triclinic CrBaRb2I6 [P-1]
functional: r2SCAN+rVV10
crystallographic density Dx: 4.48 g/cc
energy above the convex hull of competing phases: 21 meV per atom
cohesive energy Ec: 3.11 eV/atom

orthorhombic SnHg2Se4 [Pmn21]
functional: r2SCAN+rVV10
energy above the convex hull of competing phases: 26 meV per atom

rhombohedral NiRu [R-3m]
functional: r²SCAN
lowest zone-center optical phonon frequency (negative if imaginary): 139.6 1/cm

hexagonal Rh6MgAs4 [P-6m2]
functional: PBE
bulk modulus B0: 175 GPa

Ca3In [P63/mmc]
functional: r²SCAN
crystallographic density Dx: 2.86 g/cc
energy above the convex hull of competing phases: 29 meV per atom
cohesive energy Ec: 2.52 eV/atom
DOS(EF): 0.31 per eV per atom

Ca3Mn4O8 [R-3m]
functional: r²SCAN
net magnetic moment μ: 0.00 μ_B/atom

cubic SnCsBr3 [Pm-3m]
functional: r2SCAN+rVV10
lowest zone-centre optical mode frequency: 28 1/cm
highest phonon frequency at Γ with the non-analytical term correction: 162 1/cm
mean polar phonon frequency: 48 1/cm

monoclinic MnLi3F5 [P21]
functional: PBE
crystallographic density Dx: 2.64 g/cc
cohesive energy Ec: 4.30 eV/atom

cubic TlSc3C [Pm-3m]
functional: r²SCAN
net magnetic moment μ: 0.00 μ_B/atom

hexagonal Re7B3 [P63mc]
functional: r²SCAN
B p-projected N(EF): 0.013 per eV per atom of any kind

monoclinic Co6H [C2/m], double counting: fixed, kelvin: 600
functional: PBEsol+DMFT at 600 K with a fixed double counting
magnetic-ion share of the DMFT DOS at the gap edge where that share is smaller (0 if gapless or if a wide band sets the gap): 0.0 %

γ-CuCl
functional: PBEsol
formation energy per atom: -0.38 eV/atom
measured: formation enthalpy = -137.2 kJ/mol